Q: What does r2SCAN give for the praseodymium iron antimonide PrFeSb3 (Pbcm)?
A: The Néel temperature excluding 4f moments is 205 K, the mean-field ordering temperature excluding 4f moments is 958 K, the θCW without 4f moments is 356 K, the energy width of the spin-wave spectrum is 455 meV and the spin-wave velocity vsw (maximum) is 31 km/s.